DFT results

Hf2AlN MAX phase (space group P63/mmc) / PBEsol + spin-orbit coupling / maximum phonon energy: 70 meV
zinc monoxide, p-type transport / PBEsol on HSE06 bands + spin-orbit coupling / maximum phonon energy: 71 meV
hexagonal Sc3PtGa5 (space group P-62m) / PBEsol + spin-orbit coupling / maximum phonon energy: 32 meV
orthorhombic Sr3Al2Si2 (space group Immm) / r2SCAN / maximum phonon energy: 50 meV
orthorhombic CaMg2Au (space group Cmcm) / PBEsol + spin-orbit coupling / maximum phonon energy: 32 meV
cubic Nb6RuIn (space group Pm-3) / r2SCAN / maximum phonon energy: 34 meV
Ba3Nb4O12 (space group Im-3m) / r2SCAN / maximum phonon energy: 96 meV
L12 ZrIr3 (space group Pm-3m) / r2SCAN / maximum phonon energy: 28 meV
B11 TiAu (space group P4/nmm) / r2SCAN / maximum phonon energy: 36 meV
hexagonal YRh2Si (space group P63/mmc) / r2SCAN / maximum phonon energy: 54 meV
SrSn (space group Cmcm) / r2SCAN / maximum phonon energy: 19 meV
1T-silicon ditelluride / PBEsol + spin-orbit coupling / maximum phonon energy: 38 meV
A15 Mo3Pt (space group Pm-3n) / PBEsol + spin-orbit coupling / maximum phonon energy: 33 meV
MoP2 (space group Cmc21) / r2SCAN / maximum phonon energy: 67 meV
Heusler LuCu2In (space group Fm-3m) / r2SCAN / maximum phonon energy: 22 meV
Ho3Pd4Ge4 (space group Immm) / r2SCAN / maximum phonon energy: 28 meV